Computed values

[r²SCAN] Hf2Ni2Bi (#127): modulus of rigidity = 58.5 GPa, Young modulus = 154 GPa, ν = 0.32, density = 13 g/cm^3, bulk modulus B = 139 GPa, AU = 0.23
[r²SCAN+rVV10] PSe2 (#4): modulus of rigidity = 9 GPa, Young modulus = 23 GPa
[r²SCAN] four-layer hexagonal BaRuO3: modulus of rigidity = 61 GPa, Young modulus = 155 GPa
[r²SCAN] Pr2Ni3Ge5 (#72): modulus of rigidity = 61.8 GPa, Young modulus = 157 GPa, ν = 0.27, density = 7.89 g/cm^3, bulk modulus B = 113 GPa, AU = 0.15
[r²SCAN+U] WMoO6 (P21/c): modulus of rigidity = 46 GPa, Young modulus = 99 GPa
[r²SCAN] RhCuAl2 (#225): modulus of rigidity = 61 GPa, Young modulus = 165 GPa
[r²SCAN] Sr3Ga2N4 (#52): modulus of rigidity = 44.3 GPa, Young modulus = 114 GPa, ν = 0.29, density = 5.24 g/cm^3, bulk modulus B = 88.2 GPa, AU = 0.37 [observed: density = 5.204 g/cm³ (orthorhombic, X-ray density)]
[r²SCAN] Hf3Ta2Ga3 (#193): modulus of rigidity = 98.7 GPa, Young modulus = 244 GPa, ν = 0.24, density = 12.6 g/cm^3, bulk modulus B = 155 GPa, AU = 0.12